Computed values

| Formula | Space group | Theory | Remark | Result |
|---|---|---|---|---|
| Sr2NiGa2 | C2/m | r2SCAN | - | E_hull 75 meV atom⁻¹; cohesive energy per atom 3.16 eV/atom; electronic density of states at the Fermi level N(EF) 0.65 per eV per atom; band value of the electronic specific heat coefficient 7.70 mJ/(mol K²); density 4.94 g/cc |
| Sc2CoIr | P4/mmm | r2SCAN | - | E_hull 17 meV atom⁻¹; cohesive energy per atom 5.72 eV/atom; electronic density of states at the Fermi level N(EF) 0.25 per eV per atom; band value of the electronic specific heat coefficient 2.32 mJ/(mol K²); density 8.77 g/cc; ΔEf with SOC -0.738 eV/atom |
| Sc7Co2S2 | Imm2 | r2SCAN | - | E_hull 15 meV atom⁻¹; cohesive energy per atom 4.82 eV/atom; electronic density of states at the Fermi level N(EF) 0.58 per eV per atom; band value of the electronic specific heat coefficient 15.2 mJ/(mol K²); density 4.07 g/cc |
| YUPo4 | Imm2 | r2SCAN+rVV10 | - | E_hull 13 meV atom⁻¹; cohesive energy per atom 4.28 eV/atom; electronic density of states at the Fermi level N(EF) 0.52 per eV per atom; band value of the electronic specific heat coefficient 7.38 mJ/(mol K²); density 9.63 g/cc; ΔEf with SOC -0.822 eV/atom |
| CaY2Ir2 | P4/mbm | r2SCAN | - | E_hull 80 meV atom⁻¹; cohesive energy per atom 5.55 eV/atom; electronic density of states at the Fermi level N(EF) 0.50 per eV per atom; band value of the electronic specific heat coefficient 5.85 mJ/(mol K²); density 8.79 g/cc; ΔEf with SOC -0.608 eV/atom |
| NiGaAl | Pnma | r2SCAN | - | E_hull 62 meV atom⁻¹; cohesive energy per atom 4.11 eV/atom; electronic density of states at the Fermi level N(EF) 0.35 per eV per atom; band value of the electronic specific heat coefficient 2.43 mJ/(mol K²); density 5.88 g/cc |
| Ag2TcF8 | C2/m | r2SCAN+rVV10 | - | E_hull 40 meV atom⁻¹; cohesive energy per atom 3.67 eV/atom; electronic density of states at the Fermi level N(EF) 0.37 per eV per atom; band value of the electronic specific heat coefficient 9.6 mJ/(mol K²); density 5.06 g/cc |
| RbYbInSe3 | Cmcm | r2SCAN+rVV10 | - | E_hull 65 meV atom⁻¹; cohesive energy per atom 3.76 eV/atom; electronic density of states at the Fermi level N(EF) 0.53 per eV per atom; band value of the electronic specific heat coefficient 7.56 mJ/(mol K²); density 5.54 g/cc; ΔEf with SOC -1.446 eV/atom |
| CaPm3Mn4O12 | Pm | r2SCAN+U | - | E_hull 0.0 meV atom⁻¹; electronic density of states at the Fermi level N(EF) 0.10 per eV per atom; band value of the electronic specific heat coefficient 4.6 mJ/(mol K²); density 6.46 g/cc; net non-4f magnetic moment 15.00 μB per formula unit |
| ErCoC | P4_2/mmc | r2SCAN | - | E_hull 0.0 meV atom⁻¹; electronic density of states at the Fermi level N(EF) 0.27 per eV per atom; band value of the electronic specific heat coefficient 1.89 mJ/(mol K²); density 8.94 g/cc; net non-4f magnetic moment 0.00 μB per formula unit |
| Mg6Zn2In | Immm | r2SCAN | - | E_hull 30 meV atom⁻¹; cohesive energy per atom 1.81 eV/atom; electronic density of states at the Fermi level N(EF) 0.34 per eV per atom; band value of the electronic specific heat coefficient 7.29 mJ/(mol K²); density 3.47 g/cc |
| NdRe4Si2 | Pnnm | r2SCAN | 4f levels left out | E_hull 0.0 meV atom⁻¹; electronic density of states at the Fermi level N(EF) 0.40 per eV per atom; band value of the electronic specific heat coefficient 6.58 mJ/(mol K²); density 13.38 g/cc; ΔEf with SOC -0.471 eV/atom |